Calculated properties

* Y2Al (Pnma), no spin: DFT-r2SCAN formation energy from the elements -0.3 eV atom⁻¹
* MgHfF6 (Fm-3m): DFT-r2SCAN formation energy from the elements -4.0 eV atom⁻¹